Sn2LiSe3 (Immm)
functional: r2SCAN+rVV10
unit cell volume (12 atoms): 284.8 Å³
volume per atom: 23.73 Å³

Sr2MnCO3F5 (P21/c)
functional: r2SCAN+U
volume of the unit cell: 645.6 Å³
number of formula units Z: 4

InGa3PSb3 (P3m1)
functional: HSE12+SOC
unit cell volume: 223.9 Å³
number of formula units Z: 1

SnGe2SiO8 (P2/m)
functional: rigid-ion Morse (force field)
volume of the unit cell (12 atoms): 116.8 Å³
volume per atom: 9.730 Å³